First-principles data

At the r2SCAN meta-GGA level, ω-zirconium shows a unit cell volume of 69.42 Å³ and a number of atoms in the cell of 3.
At the r2SCAN meta-GGA level, La₂Ni₃CuSi₄ [P-4m2] shows a cell volume V of 162.9 Å³ and a number of atoms in the cell of 10.
At the DFT (PBEsol) level, V6Mo [C2/m] shows a unit cell volume of 185.7 Å³ and a number of atoms in the cell of 14.
At the r2SCAN meta-GGA level, TiBe₂P₂ [P6₃/mmc] shows a unit cell volume (10 atoms) of 129.9 Å³.